DFT results

compound; symmetry; functional; result
LaNi3Zn2; P6/mmm; DFT-r2SCAN; "unscreened plasma energy of free electrons 4.45 eV; least unscreened plasma energy over polarisations 3.39 eV; lowest plasmon 12.03 eV; plasmonic quality −ε1/ε2 at 633 nm 0.45; sunlight absorbed by an opaque piece 37 %; daylight through a 10 nm film 33 %"
Ni3MoTe4; P-43m; DFT-r2SCAN; "unscreened plasma energy of free electrons 1.88 eV; lowest plasmon 18.14 eV; sunlight absorbed by an opaque piece 56 %; daylight through a 10 nm film 30 %; mean interband ε2 from 800 to 2500 nm 11"
DyNi4B; P6/mmm; DFT-r2SCAN; "unscreened plasma energy of free electrons 3.69 eV; least unscreened plasma energy over polarisations 2.90 eV; lowest plasmon 14.85 eV; plasmonic quality −ε1/ε2 at 633 nm 0.22; sunlight absorbed by an opaque piece 37 %; daylight through a 10 nm film 20 %"
Hf3NiPd2Al3; P-62m; DFT-r2SCAN; "unscreened plasma energy of free electrons 3.06 eV; least unscreened plasma energy over polarisations 1.07 eV; lowest plasmon 16.77 eV; sunlight absorbed by an opaque piece 43 %; daylight through a 10 nm film 19 %; width of hyperbolic range 0.36 eV"
YAu2Ga2; I4/mmm; DFT-r2SCAN; "unscreened plasma energy of free electrons 6.04 eV; least unscreened plasma energy over polarisations 4.89 eV; lowest plasmon 13.34 eV; sunlight absorbed by an opaque piece 37 %; daylight through a 10 nm film 24 %; width of hyperbolic range 0.00 eV"
CaRu2Sb3; Cmcm; DFT-r2SCAN; "unscreened plasma energy of free electrons 3.02 eV; least unscreened plasma energy over polarisations 1.91 eV; lowest plasmon 17.25 eV; sunlight absorbed by an opaque piece 53 %; daylight through a 10 nm film 26 %; width of hyperbolic range 0.00 eV"
Y3S4; I4/mmm; DFT-r2SCAN; "unscreened plasma energy of free electrons 3.67 eV; least unscreened plasma energy over polarisations 3.01 eV; lowest plasmon 1.62 eV; width of clear window above plasmon 1.10 eV; sunlight absorbed by an opaque piece 62 %; daylight through a 10 nm film 85 %"
Mg2NiIn8; P4/mmm; DFT-r2SCAN; "unscreened plasma energy of free electrons 6.91 eV; least unscreened plasma energy over polarisations 6.25 eV; lowest plasmon 11.58 eV; plasmonic quality −ε1/ε2 at 633 nm 1.4; sunlight absorbed by an opaque piece 16 %; daylight through a 10 nm film 14 %"